| formula | space group | case | theory | result |
|---|---|---|---|---|
| SnO, doped with 10^16 cm⁻³ Tl, grown at 650 °C with anion share 1 | - | - | VASP (PBEsol with hybrid band edges) | log10 of the hole concentration in cm⁻³ 16.34 |
| Y2C electride | R-3m | - | PBE | maximum local magnetic moment 0.04 μB; spontaneous magnetization 0.07 T; magnitude of the spin polarization at the Fermi level 12 %; energy of the lowest non-ferromagnetic order relative to the ferromagnetic state 8 meV per magnetic atom |
| triclinic BaGa2SnS6 | P1, triclinic | - | HSE06 | computed Eg^dir 3.35 eV |
| LaRhN | P42/mmc | element: H | r2SCAN | average binding energy of interstitial H 0.38 eV/atom; relative volume change on filling with hydrogen 0.9 %; moles of H atoms taken up per mole of host formula units 0.5; decomposition energy after filling with hydrogen (negative if stable) -13 meV per atom; hydrogen-induced volume expansion per H atom 1.0 Å3 |